Calculated properties

## VSe2 (vanadium selenide) (#187), atomically thin sheet, layer number N = 1
r2SCAN+D3(BJ) results
magnetic moment: 0.33 μ_B/atom

## RbMgCl3 (rubidium magnesium chloride) (#221), copper dopant on a magnesium site (Cu_Mg), 1 out of 7
GGA-PBEsol results
substitution energy E_sub: 4.73 eV

## NaPbBrF2 (P4mm)
HSE results
computed min. direct gap: 4.89 eV
computed band-gap energy (incl. SOC): 3.97 eV
computed smallest same-k valence-to-conduction gap with SOC: 4.44 eV

## Ca2NiPtO6 (P21/c), at 300 K
r2SCAN+U results
median mean free path Λ of thermal energy carriers: 24 nm
median phonon group velocity (heat-carrying modes): 2.9 km s⁻¹
median τ of heat-carrying phonons: 7.1 ps

## Pt3Si (platinum silicide) (#62), Pt 4f, reference: platinum, in space group 225
r²SCAN results
Fermi-level-referenced binding energy (BE): 71.77 eV
binding energy shift ΔE_B: 0.70 eV
initial-state shift: 0.10 eV
final-state contribution to the CLS: 0.60 eV

## TiPtGa intermetallic (#194), neutral platinum vacancy defect (Vac_Pt), platinum-rich environment
r²SCAN results
unrelaxed E_form: 2.90 eV
total magnetic moment change ΔM: 0.1 μB

## monolayer TiS3 on Pt(111)
r2SCAN+rVV10 with HSE06 band edges results
remark: this method failed a lab check: a barrier's change between two contacts, against spectra
Schottky barrier Φ_n: 0.211 eV
Schottky barrier Φ_p: 0.904 eV

## Mn2(CO3)3 (P1)
r2SCAN+U results
DOS effective mass m_d* of the conduction band: 3.3 m_e
electron effective density of states (Nc) at 300 K: 1.5e+20 cm⁻³
CB1–CB2 separation within the CBM spin channel: 0.25 eV
valence-band hole effective mass: 33 m_e
hole DOS effective mass: 12 m_e
effective density of states at the valence band edge at 300 K: 1e+21 cm⁻³

## Fe2O3(01-12)/hexagonal MoS2(0001) interface
r2SCAN+rVV10 results
ideal work of separation: 0.46 J/m²
shortest interatomic distance across the interface: 2.89 Å
interface dipole: 0.28 eV

## AgB6Ba7O18 (#2)
r²SCAN results
average on-site harmonic force constant for silver: 297 N/m
average on-site harmonic force constant for barium: 93 N/m
average on-site harmonic force constant for boron: 565 N/m
average on-site harmonic force constant for oxygen: 265 N/m

## CdP2Si (#122), at the r2SCAN geometry
G₀W₀@HSE06 results
computed min. direct gap: 2.33 eV
experiment: smallest direct gap = 2.71 eV (chalcopyrite, 90 K, thermoreflectance)

## Ni5Cu (P-6m2)
PBEsol+DMFT results
maximum dynamically screened moment of a d shell in the paramagnetic state: 0.337 μB
largest instantaneous d-electron local moment: 1.041 μB
quasiparticle mass renormalization: 2.315

## NS3Sm3 (#62)
r²SCAN results
DOS effective mass m_d* of the conduction band: 0.62 m_e
electron effective density of states (Nc) at 300 K: 1.2e+19 cm⁻³
gap to the next-higher conduction band: 0.30 eV
valence-band hole effective mass: 1.5 m_e
hole DOS effective mass: 1.5 m_e
effective density of states at the valence band edge at 300 K: 4.6e+19 cm⁻³

## BaAu2AlSn intermetallic (#129)
r²SCAN results
computed energy band gap: 0.00 eV

## CuP3Si2 (#9), T = 600 K
r²SCAN results
lattice thermal conductivity (κ_l) along [100]: 11 W/mK
κ_lat (b axis): 10 W/mK
κ_L,c: 11 W/mK

## La3AgSnSe7 (lanthanum silver tin selenide) (#173)
r2SCAN+rVV10 results
zz component of the Sn electric-field-gradient tensor in its principal axis system: -2.91 ×10²¹ V/m²
EFG asymmetry (Sn): 0.00

## TiTaAl4 intermetallic (#119), neutral nitrogen interstitial (N_i), vs. pure elements, 24 atoms/cell
TM results
remark: doubtful: it includes the strain energy of another functional's geometry
formation energy E_f: -0.78 eV

## Ba2Ir3O9 (barium iridium oxide) (#197), (1 0 0) face, a half layer of Ba termination above a half layer of O, a half layer of O, a half layer of Ba and IrO2
r²SCAN results
outward relaxation of surface Ba atoms relative to the slab center: -0.25 Å

## Ca2CrO4(IO3)2·H2O (P21/c)
r2SCAN+SOC results
valence-band spin splitting: 0.00 meV
k-linear spin-splitting coefficient of the valence band: 0.00 eV Å
conduction-band spin splitting Δ_c: 0.00 meV
spin-splitting parameter α of the conduction band: 0.00 eV Å

## Ta6VRu intermetallic (#139)
GGA-PBEsol results
electronic density of states near the Fermi level (within about 0.2 eV): 0.934 states/eV per atom

## Bi2Pb2Se2Te3 (#164)
HSE06 with spin-orbit coupling results
E_g (HSE06+SOC): 0.34 eV
signed inversion gap at the HSE06 level (positive if normal, negative if inverted): -0.42 eV
topological gap (HSE06): 0.34 eV

## Sr2CaAl9 intermetallic (#166)
r²SCAN results
mean Bader atomic volume of strontium: 19.3 Å3
mean Bader atomic volume of calcium: 15.3 Å3
mean Bader atomic volume of aluminum: 22.7 Å3

## SrBi2SnS6 (R3)
r2SCAN+rVV10 results
energy separation between the two highest valence bands: 0.53 eV

## Lu on BAs(110)
r2SCAN with HSE06 band edges results
remark: this method failed a lab check: a barrier's change between two contacts on one III–V crystal; this method failed a lab check: a barrier's change between two nitrides or other such compounds on Si or Ge
Schottky barrier Φ_n: 1.44 eV
Schottky barrier Φ_p: 0.325 eV

## CuScTe2 (copper scandium telluride) (#12)
HSE06+SOC results
undoped Seebeck coefficient along the best-conducting direction at 300 K: 646 μV/K
undoped Seebeck coefficient along the best-conducting direction at 600 K: -41 μV/K
undoped Seebeck coefficient along the best-conducting direction at 900 K: -43 μV/K
zero-doping Seebeck coefficient at 300 K in the second most conductive principal direction: -114 μV/K
zero-doping Seebeck coefficient at 600 K in the second most conductive principal direction: 375 μV/K
zero-doping Seebeck coefficient at 900 K in the second most conductive principal direction: 84 μV/K

## Cu2MgMn4O24P6 (#1)
r2SCAN+U results
average electron effective mass: 3.10 m_e

## Im-3m W(110) on P4/mmm FePt(100)
r2SCAN+rVV10 results
ideal work of separation: 4.93 J/m²
shortest interatomic distance across the interface: 2.61 Å
work function difference (film minus the substrate): 0.290 eV

## 1T-Se2Sn (#164), temperature: 600, bands: hse06, carriers: electrons, doping: 19
strained cells' stresses (r2SCAN+rVV10) results
longitudinal modulus used as AMSET input: 59 GPa

## α-F2HK, sodium dopant on a potassium site (Na_K), at the defect's most favorable μ limit
r2SCAN with HSE06 band edges results
defect formation energy of the +1 charge state for E_F at the valence band edge: -2.53 eV
defect formation energy of the 0 charge state for E_F at the valence band edge: 0.23 eV

## Cs2ScAlTe4 (cesium scandium aluminum telluride) (#5), (001)-plane biaxial strain: +3%
r²SCAN results
minimum optical phonon frequency ω_min at the Γ point (imaginary modes negative): 17.93 cm-1
relative permittivity ε_r (electronic contribution, averaged over directions): 4.099
direction-averaged n(0): 2.025

## MgCr2Se4 (magnesium chromium selenide) (#227)
r²SCAN results
largest local moment: 2.94 μB
saturation magnetization: 0.46 T
energy of the lowest non-ferromagnetic order relative to the ferromagnetic state: 14 meV per magnetic atom

## Sr2MgP2 (strontium magnesium phosphide) (#36)
HSEsol results
formation energy per atom: -1.17 eV per atom